Simulation summary

Crystal & Symmetry & Functional & Volume of the conventional unit cell [Å³] & Number of formula units Z \\
\hline
MgIn2GeN4 & I-42m & r2SCAN & 217.6 & 2 \\